Simulation summary

Crystal & Space group & Theory & Remark & Unit cell volume [Å³] & Number of formula units Z \\
\hline
hexagonal Tl3PO4 & #173 & hybrid DFT (HSE06) & - & 344.8 & 2 \\
H2InFeO4 & Pm & MACE-MPA-0 (machine-learned potential) & not the ground state & 76.58 & 1 \\